Calculated properties

| Formula | Symmetry | System | Theory | Remark | Result |
|---|---|---|---|---|---|
| CdCu$_{2}$SiSe$_{3}$S | Cm, #8 | - | r2SCAN | signs depend on the cell's orientation | piezoelectric constant d31 -1.3 pC/N; piezoelectric constant d32 1.3 pC/N; piezoelectric constant d33 0.9 pC/N; piezoelectric constant d35 0.2 pC/N |
| Pt$_{2}$Ca$_{3}$ | P$\bar{3}$m1, #164 | - | r2SCAN | - | bare Drude plasma energy 3.16 eV; smallest principal value of unscreened ħω_p 3.03 eV; energy of the lowest plasmon mode 10.16 eV; localized surface plasmon resonance quality factor −ε$_{1}$/ε$_{2}$ at 633 nm 0.15; solar energy absorption of an opaque layer 46 %; T$_{lum}$ (film thickness 10 nm) 45 % |
| WSi$_{2}$/InP(100) interface | - | - | r2SCAN | - | interface energy E$_{int}$ 1.66 J/m² |
| GaCu$_{4}$Ge | Imma, #74 | - | r2SCAN | - | mean atoms-in-molecules (AIM) charge on Cu -0.04 e; mean atoms-in-molecules (AIM) charge on Ga 0.18 e; mean atoms-in-molecules (AIM) charge on Ge -0.03 e |
| LiPb2YTe4 | P2/m | - | r²SCAN+rVV10 | - | enthalpy of formation -0.96 eV per atom |
| RhSrSi$_{2}$ | Cmcm, #63 | - | r2SCAN | - | 4d orbital population per Rh atom (occupied states) 8.5; centre of gravity of the occupied Rh 4d states with respect to the Fermi energy -3.34 eV; 3p orbital population per Si atom (occupied states) 3.0; centre of gravity of the occupied Si 3p states with respect to the Fermi energy -3.35 eV |
| Cr$_{3}$CsF$_{9}$ | P6/mmm, #191 | - | r²SCAN+U | - | saturation magnetization 0.62 T; spin polarization ratio at the Fermi level 100 % |
| Co$_{5}$Mg$_{2}$B$_{4}$ | Fmmm, #69 | - | r2SCAN | - | 44 component of the elastic stiffness tensor in Voigt notation 133 GPa; 55 component of the elastic stiffness tensor in Voigt notation 96.7 GPa; 66 component of the elastic stiffness tensor in Voigt notation 77.9 GPa |
| changchengite (IrBiS) | - | Cl incorporated on the S sublattice, defect formation energy minimized over growth conditions | r²SCAN with HSE06 band edges | further charges may be stable | defect formation energy with E$_{F}$ halfway between the VBM and CBM 1.39 eV |
| InSbS3 | Pnma | - | r²SCAN and r²SCAN+rVV10 | - | static k value 26.7 |
| CoCuAs | F-43m | - | MS-B86bl | - | cell volume per atom 13.7 Å^3/atom |
| In$_{2}$Zn$_{3}$F$_{8}$ | C2/m, #12 | - | HSE06 | - | calculated min. direct gap 3.74 eV |
| AlZn$_{2}$Sr | Pnma, #62 | - | r2SCAN | - | interband imaginary permittivity ε″ at 3 eV 13; interband imaginary permittivity ε″ at 5 eV 4.3 |
| Sc3Ni2IrSn3 | P-62m | - | r2SCAN | - | 5s orbital population per Sn atom (occupied states) 1.4; centre of gravity of the occupied Sn 5s states with respect to the Fermi energy -8.10 eV; 5p orbital population per Sn atom (occupied states) 3.1; centre of gravity of the occupied Sn 5p states with respect to the Fermi energy -3.21 eV |
| FeCrSb$_{4}$ | P2/m, #10 | - | r2SCAN | - | ω$_{p}$ 1.70 eV; root-mean-square Fermi velocity 2.00 ×10⁵ m/s; bulk resistivity × electron mean free path 41.8 ×10⁻¹⁶ Ω m²; lowest plasma frequency ω$_{p}$ 1.08 eV; maximum Drude plasma frequency 2.37 eV; resistivity × MFP along the best axis 26.6 ×10⁻¹⁶ Ω m² |
| TiZn2Si | P4/mmm | +1% biaxial strain in the (001) plane | MACE-MPA-0 (machine-learned potential) | - | lowest zone-centre optic mode frequency (negative when imaginary) 134.7 cm-1 |
| AlWTiC | P$\bar{3}$m1, #164 | - | PET-MAD-S 1.6 (machine-learned potential) | - | lowest zone-centre optic mode frequency (negative when imaginary) 84.73 cm-1 |
| AuCo$_{5}$S$_{8}$ | F$\bar{4}$3m, #216 | - | r2SCAN | - | volume-normalised absorption cross-section of a small spherical particle in water over 400–700 nm 14 μm²/μm³; volume-normalised absorption cross-section of a small spherical particle in water over 700–1350 nm 5.7 μm²/μm³ |
| anilite Cu$_{7}$S$_{4}$ | - | - | r2SCAN | - | D(E$_{F}$) 0.39 per eV per atom |
| U2RuC2 | #139 | - | r2SCAN | - | mean atoms-in-molecules (AIM) charge on U 1.80 e; mean atoms-in-molecules (AIM) charge on Ru -0.50 e; mean atoms-in-molecules (AIM) charge on C -1.55 e |
| Ca2IrPd3As4 | P-4m2 | - | r2SCAN | - | DOS at E$_{F}$ with SOC 0.45 per eV per atom |
| CaRh2Si2 | I4/mmm | holes | r²SCAN+SOC | The undoped crystal's own electrons and holes change the coefficient by 10 μV/K or more up to 10²¹ per cm³ at 300 K, up to 10²¹ at 600 K and up to 10²¹ at 900 K, and the second set's often at heavier doping and lower temperature too. Those values hang on the overlap, and on giving electrons and holes the same relaxation time. HSE06 gives these bands no gap | S (900 K, doping 1e+18 cm⁻³) 0 μV K⁻¹; S (900 K, doping 1e+19 cm⁻³) 0 μV K⁻¹; S (900 K, doping 1e+20 cm⁻³) 0 μV K⁻¹; S (900 K, doping 1e+21 cm⁻³) 0 μV K⁻¹ |
| ZnAg$_{3}$Na$_{3}$Cl$_{8}$ | R$\bar{3}$m, #166 | - | r2SCAN | - | electron effective mass 0.40 m_e |
| lanthanum tantalate | P2$_{1}$/c, #14 | - | r2SCAN | - | density ρ 8.02 g cm⁻³; ΔE vs. competing phases 45 meV/atom; cohesive energy 7.35 eV per atom |